Calculated properties

formula & symmetry & system & method & unpaired electrons (charge +1) & unpaired electrons (charge 0) \\
\hline
GaZnAgTe3 & Cm, monoclinic & vanadium dopant on a Zn site & r²SCAN+rVV10 with HSE06 band edges & 2 & 3 \\